DFT results

crystal & symmetry & case & method & remark & result & observed \\
\hline
Ti$_9$SnO$_{20}$ & C2/m & Au atom occupying a Ti lattice site & the study of a defect (r²SCAN, against HSE06's band edges) & - & mid-gap defect formation energy in the most favourable chemical-potential limit 3.15 eV & - \\
amorphous Al48Si36P16 oxide & - & - & r²SCAN+rVV10 & a learned potential made the glass; this method failed its lab check; its conductivities tend to be low & Allen–Feldman thermal conductivity κ$_{AF}$ at T = 100 K 0.439 W m⁻¹ K⁻¹; Allen–Feldman thermal conductivity κ$_{AF}$ at T = 150 K 0.622 W m⁻¹ K⁻¹; Allen–Feldman thermal conductivity κ$_{AF}$ at T = 200 K 0.754 W m⁻¹ K⁻¹; Allen–Feldman thermal conductivity κ$_{AF}$ at T = 250 K 0.849 W m⁻¹ K⁻¹; Allen–Feldman thermal conductivity κ$_{AF}$ at T = 400 K 1.02 W m⁻¹ K⁻¹; Allen–Feldman thermal conductivity κ$_{AF}$ at T = 500 K 1.08 W m⁻¹ K⁻¹ & - \\
YNiRhGe$_2$ & P4/nmm & - & r2SCAN & - & interband ε$_2$ at 3 eV 10; interband ε$_2$ at 5 eV 8.8 & - \\
MgPdTe & F$\bar{4}$3m & - & HSE06 & - & V/N 21.3 Å3/atom & - \\
Au7Al3 & C2/m & - & SCAN+rVV10 & - & density of states within about 0.2 eV of the Fermi energy 0.228 states/eV per atom & - \\
AlCrW$_2$O$_8$ & P2/c & - & r²SCAN+U & - & single-axis rms displacement u$_{rms}$ (Al, 298 K) 0.061 Å; single-axis rms displacement u$_{rms}$ (Cr, 298 K) 0.054 Å; single-axis rms displacement u$_{rms}$ (W, 298 K) 0.051 Å; single-axis rms displacement u$_{rms}$ (O, 298 K) 0.067 Å & - \\
PtCuAu & I4mm & - & r2SCAN & - & modulus of rigidity (G) 48.1 GPa; tensile modulus 133 GPa; Poisson ratio (ν) 0.38; density ρ 17.1 g cm⁻³; modulus of hydrostatic compression 192 GPa; Ranganathan–Ostoja-Starzewski anisotropy index 1.4 & - \\
InAl$_7$P$_2$As$_6$ & Pm & - & LDA & - & calculated largest spacing between adjacent energy levels near the Fermi level 1.440 eV; calculated HOMO-LUMO gap 1.440 eV & - \\
Cd$_2$SnSiAs$_4$ & I$\bar{4}$ & - & r²SCAN+rVV10 & - & net magnetization 0.00 μ_B/atom & - \\
Zr4AlC3 & P63/mmc & - & r2SCAN & - & density of states at the Fermi level 0.18 per eV per atom & - \\
RbCd$_2$F$_5$ & Immm & - & r2SCAN & - & calculated bandgap energy 4.19 eV & - \\
Zn$_2$SnSe$_4$ & I$\bar{4}$ & - & MACE-MPA-0 (machine-learned potential) & - & lowest ω$_{opt}$(Γ) (< 0 if imaginary) 65.01 1/cm & - \\
GaAs (111)B/cubic CdS (111)A, lattice match 3 & - & - & r²SCAN+rVV10 with dielectric-dependent hybrid r²SCAN band edges & not checked against measurements & ΔE$_v$ (GaAs relative to CdS) 1.91 eV; ΔE$_c$ (GaAs relative to CdS) 0.65 eV & - \\
Ge (111) with a MgIr$_2$ overlayer & - & - & r2SCAN & - & energy per unit interface area 0.61 J/m^2 & - \\
CsLiSnSe$_2$ & C2/m & - & r²SCAN+rVV10 & - & calculated minimum direct band gap with spin-orbit coupling 1.50 eV & - \\
half-Heusler HfPtPb & F$\bar{4}$3m & (110) surface plane, 11.3 Å slab & PBEsol & - & work function Φ 4.32 eV & - \\
double perovskite Sr2NiTeO6 & C2/m & - & r²SCAN+U and HSE06 & - & static relative permittivity 14.0 & - \\
VMn4Co10Ge5 & R-3m & - & r2SCAN & - & saturation magnetisation μ_0M_s 1.16 T; spin polarization at E$_F$ 95 % & - \\
Ca$_2$Pt$_4$Ga$_3$Al & P$\bar{4}$m2 & - & r2SCAN & - & unscreened free-carrier plasma energy ħω_p 4.16 eV; minimum unscreened plasma energy over polarizations 3.34 eV; lowest plasmon energy ħω_pl 13.89 eV; plasmonic quality factor −ε$_1$/ε$_2$ at 633 nm 0.77; opaque-surface solar absorptance α$_{sol}$ 32 %; fraction of daylight transmitted by a 10-nm-thick film 32 % & - \\
half-Heusler LiMgSb & - & - & HSE06 & - & calculated bandgap energy 1.68 eV & - \\
La2NiPt3As4 & P-4m2 & - & r2SCAN & - & nearest-neighbour bond length d(Pt–As) 2.50 Å; nearest-neighbour bond length d(Ni–As) 2.53 Å; nearest-neighbour bond length d(La–Ni) 3.27 Å & - \\
K3Pr(PO4)2 & P21/m & - & r2SCAN & has imaginary modes; without LO-TO splitting & top zone-centre optical mode 1102 1/cm & - \\
cadmium telluride (CdTe) & P6$_4$22 & - & GW (G0W0@r²SCAN) & - & calculated minimum direct band gap 1.20 eV; Z(VBM) 0.77; quasiparticle weight at the conduction band minimum 0.79; bandgap calculated with spin–orbit coupling (SOC) 0.95 eV; calculated minimum direct band gap with spin-orbit coupling 1.04 eV & CdTe (F-43m): band gap 1.45 eV (298 K), band gap 1.45 eV (bulk) \\
FrPtCl$_6$ & R$\bar{3}$m & - & HSE06 & - & calculated bandgap energy 0.00 eV & - \\
thorium nitride fluoride (ThNF) & R$\bar{3}$m & interstitial Th, at the allowed chemical potentials that minimize its formation energy & r²SCAN with HSE06 band edges & further charges may be stable & energy of formation for net charge +4 with the electron chemical potential at the VBM -1.27 eV; energy of formation for net charge +3 with the electron chemical potential at the VBM 0.17 eV; energy of formation for net charge +2 with the electron chemical potential at the VBM 1.64 eV; energy of formation for net charge +1 with the electron chemical potential at the VBM 3.87 eV; energy of formation for net charge 0 with the electron chemical potential at the VBM 6.29 eV & - \\
Mg$_5$NiPd$_6$ & Immm & - & r2SCAN & - & nickel electric field gradient (V$_{zz}$) 2.75 ×10²¹ V/m²; Ni-site field-gradient asymmetry parameter 0.00; abs(C$_Q$) for Ni 10.8 MHz; highest ν$_{NQR}$(Ni) 5.38 MHz & - \\
Sc$_2$CF$_2$ & R$\bar{3}$m & +0.75% (0001) biaxial strain & r²SCAN+D3(BJ) & - & lowest ω$_{opt}$(Γ) (< 0 if imaginary) 173.6 1/cm & - \\
Cs$_5$AgF$_6$ & C2/m & - & r2SCAN & - & enthalpy of formation -2.53 eV/atom & - \\
La$_4$MgIn$_{12}$ & Im$\bar{3}$m & - & r2SCAN & - & unscreened free-carrier plasma energy ħω_p 3.82 eV; lowest plasmon energy ħω_pl 11.64 eV; plasmonic quality factor −ε$_1$/ε$_2$ at 633 nm 0.70; opaque-surface solar absorptance α$_{sol}$ 30 %; fraction of daylight transmitted by a 10-nm-thick film 24 %; average interband contribution to Im(ε) in the 800–2500 nm range 56 & - \\
Bi3Te4O10Cl5 & C2/m & - & r²SCAN+rVV10 & has imaginary modes; without LO-TO splitting & top zone-centre optical mode 828 1/cm & - \\
CaHfAsP & R3m & - & r2SCAN & - & reflectance dip wavelength 430 nm; minimum reflectance of the dip 28 % & - \\
Ag$_6$ZnSb & P$\bar{1}$ & - & r2SCAN & - & zinc electric field gradient (V$_{zz}$) 6.58 ×10²¹ V/m²; Zn-site field-gradient asymmetry parameter 0.50; abs(C$_Q$) for Zn 19.4 MHz; highest ν$_{NQR}$(Zn) 5.57 MHz; antimony electric field gradient (V$_{zz}$) 8.60 ×10²¹ V/m²; Sb-site field-gradient asymmetry parameter 0.28 & - \\